Ti3TaN in Pm-3m | SevenNet-0 (machine-learned potential) | bulk modulus: 128 GPa
Y12Co6Ag in Im-3 | DFT-r2SCAN | bulk modulus: 49 GPa
FePd5 in P4/mmm | EAM (force field) | bulk modulus: 189 GPa
GaCrV2O6 in R3 | r2SCAN+U | bulk modulus: 228 GPa
Mg3WIr4 in P4/mmm | DFT-r2SCAN | bulk modulus: 198 GPa
Ca2YNbO6 in P21/c | DFT-r2SCAN | bulk modulus: 151 GPa
CoPd3Zr2Si4 in C222 | DFT-PBEsol | bulk modulus: 178 GPa
VFeCoGe in F-43m | DFT-r2SCAN | bulk modulus: 216 GPa
La2SiO5 in C2/c | DFT-r2SCAN | bulk modulus: 62 GPa
CaLaNi2Pb2 in P-3m1 | DFT-PBEsol | bulk modulus: 67 GPa
Ca3Ag2Ge in P-3m1 | DFT-r2SCAN | bulk modulus: 45 GPa
Ta6VFe in I4/mmm | DFT-r2SCAN | bulk modulus: 186 GPa
CdSiCl6 in R-3 | DFT-r2SCAN | bulk modulus: 34 GPa
Mn6Ga2C in P4/mmm | DFT-r2SCAN | bulk modulus: 100 GPa
Na4H2O2BrCl in Pm | DFT-PBEsol | bulk modulus: 27 GPa
MgPt7 in Fm-3m | DFT-r2SCAN | bulk modulus: 242 GPa
Ca6TiO8 in Fm-3m | DFT-r2SCAN | bulk modulus: 115 GPa
LiBe2GaSe4 in I-4 | r2SCAN+rVV10 | bulk modulus: 63 GPa
HfAuIn in F-43m | DFT (LDA) | bulk modulus: 145 GPa
BaMnF4 in Cmc21 | DFT-r2SCAN | bulk modulus: 58 GPa
α-Mn2V2O7 | r2SCAN+U | bulk modulus: 85 GPa
W4Ir5Ga in P4/mmm | DFT-r2SCAN | bulk modulus: 329 GPa
AuP2 in Cmmm | DFT-r2SCAN | bulk modulus: 95 GPa
α-Cu(H2PO2)2 | r2SCAN+rVV10 | bulk modulus: 23 GPa